DFT results

## tetragonal InCs2I5 (space group I4mm)
r2SCAN+rVV10 results
energy above the ground-state hull: 33 meV atom⁻¹
cohesion energy: 2.64 eV atom⁻¹
D_calc: 4.24 g/cc
heat of formation with spin-orbit effects included: -1.200 eV atom⁻¹

## Ca2CuCoN2 (space group Pmmm)
DFT-r2SCAN results
energy above the ground-state hull: 6 meV atom⁻¹
cohesion energy: 4.41 eV atom⁻¹
D_calc: 4.25 g/cc

## tetragonal RbK2O3N (space group I4cm)
DFT-r2SCAN results
energy above the ground-state hull: 35 meV atom⁻¹
cohesion energy: 3.30 eV atom⁻¹
D_calc: 2.63 g/cc

## rhombohedral Mn2AcLiH8 (space group R-3)
DFT-r2SCAN results
energy above the ground-state hull: 43 meV atom⁻¹
cohesion energy: 2.84 eV atom⁻¹
D_calc: 5.00 g/cc
heat of formation with spin-orbit effects included: -0.319 eV atom⁻¹

## orthorhombic CrCoRb2S4 (space group Fddd)
r2SCAN+rVV10 results
energy above the ground-state hull: 19 meV atom⁻¹
cohesion energy: 3.87 eV atom⁻¹
D_calc: 3.33 g/cc

## monoclinic Ga2Te2S (space group Cc)
r2SCAN+rVV10 results
energy above the ground-state hull: 67 meV atom⁻¹
cohesion energy: 3.30 eV atom⁻¹
D_calc: 5.18 g/cc
heat of formation with spin-orbit effects included: -0.464 eV atom⁻¹

## monoclinic C5H9NOS (space group P2_1/c)
r2SCAN+rVV10 results
energy above the ground-state hull: 137 meV atom⁻¹
cohesion energy: 4.37 eV atom⁻¹
D_calc: 1.32 g/cc

## Rb4OF2 (space group Pbam)
r2SCAN+rVV10 results
energy above the ground-state hull: 15 meV atom⁻¹
cohesion energy: 3.27 eV atom⁻¹
D_calc: 3.97 g/cc